With the study of adsorption in BEEF-vdW (on RPBE's structures), we obtain for the (1 1 -1) surface of Ir2La2Si (space group No. 15) (slab: large) a spread of the adsorption energy of C over BEEF-vdW's ensemble of 0.24 eV, a spread of the adsorption energy of O over BEEF-vdW's ensemble of 0.46 eV and a spread of the adsorption energy of C less that of O over BEEF-vdW's ensemble of 0.62 eV.